a-In₁₇.₉Sn₁₀.₅Ga₅.₄Zn₅.₁O₆₁.₁ by r²SCAN with HSE06's shift (remark: a learned potential made the glass) => calculated Eg (Tauc) 2.187 eV, refractive index (633 nm) 2.080
Ge₃₀Se₃₁S₃₉ glass by r²SCAN with HSE06's shift (remark: a learned potential made the glass; this method failed a lab check: Tauc gap, between like materials) => calculated Eg (Tauc) 1.715 eV
(ZrO₂)₀.₇₆₅(Al₂O₃)₀.₀₉₉(Ta₂O₅)₀.₀₈₆(Y₂O₃)₀.₀₄₉ glass by r²SCAN with HSE06's shift (remark: a learned potential made the glass) => calculated Eg (Tauc) 5.117 eV, refractive index (633 nm) 2.101
amorphous Hf52Al40La8 oxide by r²SCAN with HSE06's shift (remark: a learned potential made the glass) => calculated Eg (Tauc) 5.688 eV, refractive index (633 nm) 1.943
amorphous Ge34Se51Te15 by r²SCAN with HSE06's shift (remark: a learned potential made the glass; this method failed a lab check: Tauc gap, between like materials) => calculated Eg (Tauc) 0.964 eV
amorphous As39Ge27Se34 by r²SCAN with HSE06's shift (remark: a learned potential made the glass; this method failed a lab check: Tauc gap, between like materials) => calculated Eg (Tauc) 1.091 eV
(Nb₂O₅)₀.₂₄₂(SiO₂)₀.₄₆(GeO₂)₀.₂₉₈ glass by r²SCAN with HSE06's shift (remark: a learned potential made the glass) => calculated Eg (Tauc) 4.656 eV, refractive index (633 nm) 1.735
(ZrO₂)₀.₅₇(TiO₂)₀.₃₁₃(La₂O₃)₀.₁₁₇ glass by r²SCAN with HSE06's shift (remark: a learned potential made the glass) => calculated Eg (Tauc) 4.413 eV, refractive index (633 nm) 2.201
amorphous As36Ge24Te40 by r²SCAN with HSE06's shift (remark: a learned potential made the glass; this method failed a lab check: Tauc gap, between like materials) => calculated Eg (Tauc) 0.620 eV
amorphous Si91Al9 oxide by r²SCAN with HSE06's shift (remark: a learned potential made the glass) => calculated Eg (Tauc) 7.500 eV, refractive index (633 nm) 1.478
Si₀.₄₈B₀.₂₇Mg₀.₂₅O₁.₁₇₅N₀.₂₉₄ glass by r²SCAN with HSE06's shift (remark: a learned potential made the glass) => calculated Eg (Tauc) 6.07 eV, refractive index (633 nm) 1.609
amorphous Hf86Mg14 oxide by r²SCAN with HSE06's shift (remark: a learned potential made the glass) => calculated Eg (Tauc) 5.474 eV, refractive index (633 nm) 2.062
As₂₅Te₂₇Se₂₉S₁₉ glass by r²SCAN with HSE06's shift (remark: a learned potential made the glass; this method failed a lab check: Tauc gap, between like materials) => calculated Eg (Tauc) 0.968 eV
amorphous La46Hf40Sc14 oxide by r²SCAN with HSE06's shift (remark: a learned potential made the glass) => calculated Eg (Tauc) 5.393 eV, refractive index (633 nm) 2.060
Si₀.₉₅Ba₀.₀₅O₁.₄₄₂N₀.₃₃₈ glass by r²SCAN with HSE06's shift (remark: a learned potential made the glass) => calculated Eg (Tauc) 5.237 eV, refractive index (633 nm) 1.579
(Ta₂O₅)₀.₇₂₄(HfO₂)₀.₂₇₆ glass by r²SCAN with HSE06's shift (remark: a learned potential made the glass) => calculated Eg (Tauc) 4.651 eV, refractive index (633 nm) 2.121
(Ta₂O₅)₀.₈₁(Nb₂O₅)₀.₁₉ glass by r²SCAN with HSE06's shift (remark: a learned potential made the glass) => calculated Eg (Tauc) 4.473 eV, refractive index (633 nm) 2.129
(Ta₂O₅)₀.₂₈₂(SiO₂)₀.₃₉₇(HfO₂)₀.₃₂₁ glass by r²SCAN with HSE06's shift (remark: a learned potential made the glass) => calculated Eg (Tauc) 5.041 eV, refractive index (633 nm) 1.901
(SnO₂)₀.₇₆₉(Ga₂O₃)₀.₀₉₉(WO₃)₀.₁₃₂ glass by r²SCAN with HSE06's shift (remark: a learned potential made the glass) => calculated Eg (Tauc) 3.160 eV, refractive index (633 nm) 2.017
(ZrO₂)₀.₇(SiO₂)₀.₃ glass by r²SCAN with HSE06's shift (remark: a learned potential made the glass) => calculated Eg (Tauc) 5.315 eV, refractive index (633 nm) 1.976
(ZrO₂)₀.₈₇₆(Ta₂O₅)₀.₁₂₄ glass by r²SCAN with HSE06's shift (remark: a learned potential made the glass) => calculated Eg (Tauc) 4.843 eV, refractive index (633 nm) 2.192
(ZrO₂)₀.₇₅₈(Ta₂O₅)₀.₂₀₅(Nb₂O₅)₀.₀₃₇ glass by r²SCAN with HSE06's shift (remark: a learned potential made the glass) => calculated Eg (Tauc) 4.676 eV, refractive index (633 nm) 2.175
amorphous Ta89Al11 oxide by r²SCAN with HSE06's shift (remark: a learned potential made the glass) => calculated Eg (Tauc) 4.728 eV, refractive index (633 nm) 2.035
Hf₀.₄Si₀.₃₆Al₀.₂₄O₀.₈₄₄N₀.₆₉₁ glass by r²SCAN with HSE06's shift (remark: a learned potential made the glass) => calculated Eg (Tauc) 3.961 eV, refractive index (633 nm) 2.084